Simulation summary

Compound & Space group & Functional & S_298.15 [J/(mol K)] & experiment \\
\hline
hcp elemental silver (Ag) & P6$_3$/mmc & PET-OMAD-S (machine-learned potential) & 41.67 & Ag (Fm-3m): standard entropy 10.2 cal/(mol K) (298 K, heat capacity integration) \\